Ti₂NbPd [Fm3̄m, no. 225] was studied in r²SCAN, harmonic, at constant volume, where its r²SCAN-calculated harmonic lattice heat capacity C_v at 298 K equals 94.0 J/(mol K).

Within r²SCAN, Ca2BeSi2O7 [P-421m] is found to have a constant-volume heat capacity at 50 K of 20 J/(mol K), a constant-volume heat capacity at 100 K of 70 J/(mol K), a constant-volume heat capacity at 200 K of 146 J/(mol K), a constant-volume heat capacity at 298 K of 196 J/(mol K), a constant-volume heat capacity at 600 K of 262 J/(mol K) and a constant-volume heat capacity at 1000 K of 284 J/(mol K).

Zr2Nb2CN [P3m1] was studied in PBEsol+DMFT, where its electronic heat capacity coefficient equals 10.944 mJ/(mol K²).

Experiment gives MnB2 (P6/mmm) a Sommerfeld coefficient of 2.799 mJ/(mol K²). MnB₂ [C2/m, no. 12] was studied in PBEsol+DMFT, where its electronic heat capacity coefficient equals 5.739 mJ/(mol K²).

ScPdCoIn [F-43m] was studied in PBEsol+DMFT, where its electronic heat capacity coefficient equals 19.868 mJ/(mol K²).

VPd₂ [Immm, no. 71] was studied in PBEsol+DMFT, where its electronic heat capacity coefficient equals 8.802 mJ/(mol K²).

Within r²SCAN+rVV10, Lu2Se3 [Fddd] is found to have a S_vib(50 K) of 27.0 J/(mol K), a S_vib(100 K) of 76.5 J/(mol K), a S_vib(200 K) of 150.0 J/(mol K), a S_vib(298 K) of 197.0 J/(mol K), a S_vib(600 K) of 282.5 J/(mol K) and a S_vib(1000 K) of 346.0 J/(mol K).

Within r²SCAN+rVV10, Ba₄Ga₄SnSe₁₂ [P4̄2₁c, no. 114] is found to have a constant-volume heat capacity at 50 K of 229 J/(mol K), a constant-volume heat capacity at 100 K of 382 J/(mol K), a constant-volume heat capacity at 200 K of 477 J/(mol K), a constant-volume heat capacity at 298 K of 502 J/(mol K), a constant-volume heat capacity at 600 K of 519 J/(mol K) and a constant-volume heat capacity at 1000 K of 521 J/(mol K).